First-principles data

r²SCAN run on Ti2NbZn (space group I4/mmm) finished: normalized volume derivative of the magnetic moment, (V/M)(dM/dV) = 7.71, bulk modulus B = 125 GPa
r2SCAN+rVV10 run on Rb3TaTeSe3 (space group No. 160) finished: Ta–Se nearest-neighbor distance = 2.39 Å, Ta–Te nearest-neighbor distance = 2.67 Å, Rb–Se nearest-neighbor distance = 3.44 Å
PBEsol0 run on CsIn4I5 (space group No. 166) finished: atomic volume = 43.3 Å³ per atom
G0W0+BSE run on C2H6N10O2 (space group No. 2), at 1.5 GPa finished: lowest direct exciton binding energy = 1.477 eV, lowest dipole-allowed exciton energy = 5.019 eV, refractive index at 589 nm including excitonic effects = 1.800
r²SCAN run on In5GaAl2O12 (space group No. 1), +3% biaxial strain in the (100) plane (remark: without LO-TO splitting) finished: highest phonon wavenumber at q = 0 (without LO–TO splitting) = 709 cm⁻¹
r2SCAN+rVV10 run on IrO2(110)/single-layer PtS2 finished: unrelaxed interfacial cleavage energy = 0.470 J m⁻², out-of-plane spacing between the 2D layer and the electrode = 2.202 Å, WF of the contact = 5.980 eV, VL shift on addition of the two-dimensional layer = -0.239 eV
r2SCAN+rVV10 run on BaSeS3 (space group No. 62) (remark: without LO-TO splitting) finished: highest phonon wavenumber at q = 0 (without LO–TO splitting) = 388 cm⁻¹
r2SCAN+SOC run on CaLiAuAl (space group No. 36) finished: atomic volume = 21.1 Å³ per atom
PBEsol run on Fe8Ni (space group No. 139) finished: resistivity ρa at T = 300 K = 9.9 μΩ·cm, ρ (I ∥ c) at 300 K = 9.1 μΩ·cm
r2SCAN+rVV10 run on β-W(100)/rhombohedral MgCN2(01-12) junction (remark: this method failed a lab check: work of separation) finished: work of separation = 1.44 J m⁻²
r²SCAN run on OsO(PO4) (space group C2/c) finished: electron effective mass at 12° from the normal to the bc plane = 2.1 m_e, b-axis electron effective mass = 3.3 m_e, me* at 12° from c = 11 m_e
r2SCAN+rVV10 run on Sr6Bi3O (space group No. 36), (111) surface finished: surface energy σ = 0.53 J m⁻²
r²SCAN run on CrMnRhGa (space group No. 216) finished: unscreened plasma frequency = 4.19 eV, root-mean-square Fermi velocity = 5.02 ×10⁵ m/s, electrical resistivity times electron MFP = 15.0 ×10⁻¹⁶ Ω m², spin polarization of the current = 80 %
HSE06 run on FeTiO3 (iron(II) titanate) (space group No. 2) finished: HSE06 bulk modulus = 186 GPa, elastic shear modulus μ at the HSE06 level = 67 GPa, Young's modulus calculated with HSE06 = 179 GPa; vs observed: FeTiO3 (ilmenite, R-3): bulk modulus 177 GPa (single crystal, isothermal, K' assumed 4, diamond anvil cell XRD)
r²SCAN run on ZrOF2 (zirconyl fluoride) (space group No. 52) finished: Bader partial charge averaged over Zr sites = 2.76 e, Bader partial charge averaged over O sites = -1.23 e, Bader partial charge averaged over F sites = -0.76 e
r2SCAN+U shifted to the HSE06 gap run on KVHSe2O7 (space group P21/m) finished: long-wavelength index of refraction = 1.82, optical permittivity ε_opt = 3.32, refractive index at a wavelength of 589 nm = 1.85, long-wavelength birefringence = 0.158, Δn(589 nm) = 0.170, Abbe number = 37
r2SCAN+U run on Ti7W6O30 (space group No. 1) finished: net spin magnetisation including spin-orbit coupling = 0.49 μB per formula unit
r²SCAN run on PbCuAs2O7 (space group No. 14) finished: energy above the ground-state hull = 0.0 meV per atom, energy of cohesion = 4.23 eV atom⁻¹, calculated density = 5.77 g/cm³, formation energy E_f calculated with spin–orbit coupling (SOC) = -1.256 eV atom⁻¹
r²SCAN run on Ca2Ir5InSi2 (space group No. 127) finished: density of states at the Fermi level = 0.29 per eV per atom
r2SCAN+U shifted to the HSE06 gap run on LiMoSiO4 (space group No. 63) finished: long-wavelength index of refraction = 1.94, optical permittivity ε_opt = 3.75, refractive index at a wavelength of 589 nm = 1.98, long-wavelength birefringence = 0.070, Δn(589 nm) = 0.080, Abbe number = 30
HSE06 run on o-hafnium oxide (space group No. 29), Mg–Ti complex (MgHf–TiHf) (remark: Mg_Hf–Ti_Hf(-4) may not be converged) finished: (3−/4−) level relative to the valence band maximum = 5.56 eV, (3−/4−) level's depth below the conduction band minimum = 0.53 eV
r2SCAN+rVV10 run on C8H15ClN4O3 (space group P-1) finished: energy above the ground-state hull = 162 meV per atom, energy of cohesion = 4.44 eV atom⁻¹, calculated density = 1.51 g/cm³
r²SCAN run on CoTi4S8 (space group No. 12) finished: electric field gradient Vzz at Co = 2.35 ×10²¹ V/m², cobalt electric field gradient (EFG) asymmetry parameter = 0.18, magnitude of e²qQ/h at the Co site = 23.9 MHz, highest Co NQR frequency = 5.10 MHz
r2SCAN+rVV10 run on NbV2MoTe8 (space group No. 25) finished: calculated density = 6.92 g/cm³
r²SCAN run on UAuGa (space group No. 194) finished: absorption cross section per unit volume of a small sphere in water from 400 to 700 nm = 11 μm²/μm³, absorption cross section per unit volume of a small sphere in water from 700 to 1350 nm = 3.4 μm²/μm³
PET-MAD-S 1.6 (machine-learned potential) run on stannite Cu2HgSiTe4, -2% uniaxial strain along [100] finished: strain energy per atom = 1.336 meV per atom, uniaxial stress σ (positive in tension) = -0.725 GPa
r²SCAN run on LiTl2ScF6 (space group No. 225) finished: atomic volume = 14.5 Å³ per atom
r²SCAN run on Sr2RhPt (space group No. 38) finished: Bader partial charge averaged over Sr sites = 1.31 e, Bader partial charge averaged over Rh sites = -1.16 e, Bader partial charge averaged over Pt sites = -1.46 e
r²SCAN run on Sc4HfNi5 (space group No. 123) finished: atomic volume = 15.7 Å³ per atom
r2SCAN+SOC run on cubic potassium hexabromoplatinate(IV), electrons (remark: The undoped crystal's own electrons and holes change the coefficient by 10 μV/K or more up to 10¹⁸ per cm³ at 900 K, and the second set's often at heavier doping and lower temperature too. Those values hang on the gap, and on giving electrons and holes the same relaxation time. r2SCAN usually makes a gap too narrow. HSE06 gives these bands a gap of 1.94 eV) finished: maximum power factor divided by relaxation time at 300 K = 8.1 ×10¹⁰ W/(m K² s), maximum power factor divided by relaxation time at 600 K = 21 ×10¹⁰ W/(m K² s), maximum power factor divided by relaxation time at 900 K = 33 ×10¹⁰ W/(m K² s)
r2SCAN+rVV10 run on Rb2Y2SnS6 (space group No. 12) finished: electric field gradient Vzz at Rb = -6.25 ×10²¹ V/m², rubidium electric field gradient (EFG) asymmetry parameter = 0.14, magnitude of e²qQ/h at the Rb site = 20.2 MHz, highest Rb NQR frequency = 10.1 MHz, electric field gradient Vzz at Y = 2.72 ×10²¹ V/m², yttrium electric field gradient (EFG) asymmetry parameter = 0.01
HISS+SOC run on ZrAu4 (space group No. 87) finished: density of states N(E) averaged over approximately EF ± 0.4 eV = 0.286 states/eV per atom